Simulation summary

Crystal, Space group, Functional, Result
Zr6MnZn5, P4/mmm, DFT (r2SCAN), unit cell volume 221.2 Å³; number of formula units Z 1
monoclinic Zr2N2O, C2/m, AM05, unit-cell volume (20 atoms) 275.6 Å³; volume per atom 13.78 Å³
orthorhombic Ta2WTiSi4, Pmm2, DFT (r2SCAN), cell volume V (Z = 1) 122.7 Å³
orthorhombic dichromium boride (Cr2B), Fddd, DFT-PBEsol, unit cell volume (Z = 16) 437.8 Å³
rhombohedral PbLa2SnO6, R3, SevenNet-l3i5 (machine-learned potential), unit cell volume (hexagonal axes) 505.6 Å³; number of atoms in the cell 30
Ca5Ge3H, I4/mcm, PBE+D3(BJ), conventional cell volume (Z = 4) 856.8 Å³; volume per atom 23.80 Å³
orthorhombic HfNiSb, Pmma, r2SCAN+D3(BJ), cell volume 122.4 Å³; number of formula units Z 2
AgAu5In2, Pmm2, DFT (r2SCAN), cell volume V (8 atoms) 147.5 Å³
cubic La3NiO, Pm-3m, DFT-PBEsol, conventional cell volume 116.8 Å³; number of atoms in the cell 5
tetragonal CeTeF, P4/nmm, SevenNet-l3i5 (machine-learned potential), volume of the conventional unit cell (Z = 2) 136.7 Å³
cubic ScCoTe, F-43m, SevenNet-l3i5 (machine-learned potential), unit cell volume 222.8 Å³; number of formula units Z 4
GdAg7V8O8F32, P1, DFT (r2SCAN), volume of the conventional unit cell (Z = 1) 722.4 Å³
B2 ruthenium monoaluminide, -, vdW-DF-cx, unit-cell volume (Z = 1) 26.53 Å³
rhombohedral ordered In0.5Al0.5Sb, R3m, DFT (r2SCAN), "cell volume V (hexagonal axes, 12 atoms) 387.2 Å³"
orthorhombic K2TeS2, Cmc21, DFT (LDA), conventional cell volume (20 atoms) 529.2 Å³
alpha-strontium metatantalate, -, DFT (r2SCAN), unit cell volume 474.5 Å³; number of atoms in the cell 36